r2SCAN+rVV10 predicts that orthorhombic IrTaO5 (Cmmm) has a volume of the conventional unit cell (Z = 8) of 654.6 Å³. PBEsol gives Ag3InAl2Se6 (I212121) a unit cell volume of 1206 Å³, a number of atoms in the cell of 48 and a volume per atom of 25.13 Å³. r2SCAN gives orthorhombic LiCa2RhN2 (Pmmm) a unit-cell volume of 97.20 Å³ and a number of formula units Z of 1. rVV10 predicts that cubic germanium tetrafluoride (GeF4) (I-43m) has a unit cell volume (Z = 2) of 154.0 Å³ and a volume per atom of 15.40 Å³. PBE predicts that tetragonal SnSiC2 (P-4m2) has a unit-cell volume of 52.77 Å³ and a number of formula units Z of 1. MACE-MPA-0+D3(BJ) (machine-learned potential) predicts that HfSe2Br2 (C2/m) has a conventional cell volume of 533.6 Å³ and a number of atoms in the cell of 20. r2SCAN gives Mg3NiAg2 (P4/mmm) a cell volume (Z = 1) of 99.66 Å³. r2SCAN predicts that Ti2NbCdC2 (P63/mmc) has a unit-cell volume (12 atoms) of 164.9 Å³ and a volume per atom of 13.74 Å³. SevenNet-l3i5 (machine-learned potential) predicts that trigonal ScCu2InO4 (P-3m1) has a unit cell volume (Z = 1) of 108.9 Å³ and a volume per atom of 13.61 Å³. PBE+D3 predicts that zinc oxide (ZnO) has a conventional cell volume (Z = 2) of 48.20 Å³. PET-OMAD-S (machine-learned potential) gives trigonal Ti3Ta3Ru4Cu2 (P-3m1) a conventional cell volume of 176.2 Å³, a number of atoms in the cell of 12 and a volume per atom of 14.69 Å³. PW91 predicts that lanarkite (Pb2SO5) has a unit cell volume (32 atoms) of 521.1 Å³. PET-MAD-S 1.6 (machine-learned potential) predicts that tetragonal V3Pd2 (I4/mmm) has a volume of the unit cell of 139.1 Å³ and a number of formula units Z of 2. LDA gives CdClI (P21/m) (remark: doubtful: it relaxed to a cell whose proportions differ from the given one's by over 8%) a volume of the conventional unit cell of 165.5 Å³ and a number of formula units Z of 2. MACE-MPA-0 (machine-learned potential) gives RuPd2NiGe2 (P-4m2) a conventional cell volume of 88.60 Å³ and a number of atoms in the cell of 6. MACE-MPA-0 (machine-learned potential) gives rhombohedral In4Al3P4Sb3 (R3m) a cell volume (hexagonal axes, 42 atoms) of 1162 Å³ and a volume per atom of 27.67 Å³. PBE gives monoclinic NaScSn2O6 (C2/m) a unit cell volume of 296.6 Å³ and a number of atoms in the cell of 20. RPBE gives rocksalt zirconium nitride (Fm-3m) a cell volume (8 atoms) of 98.98 Å³ and a volume per atom of 12.37 Å³. r2SCAN predicts that orthorhombic Zr4PdAu (Cmmm) has a unit cell volume of 247.4 Å³ and a number of formula units Z of 2. PBEsol gives SnMoS4 (Imma) a unit-cell volume (Z = 4) of 524.2 Å³. rVV10 predicts that C4H3As3 (Pc) has a cell volume V of 326.6 Å³ and a number of formula units Z of 2. GFN1-xTB (tight binding) predicts that tetragonal InAl2P2As (I-4m2) has a volume of the unit cell (12 atoms) of 274.4 Å³ and a volume per atom of 22.86 Å³. PBE+U gives Sr5Mn5O14 (P-3m1) a conventional cell volume of 324.0 Å³ and a number of formula units Z of 1. PBEsol gives rhombohedral PdPt3 (R-3m) a volume of the conventional unit cell (hexagonal axes, Z = 3) of 178.5 Å³.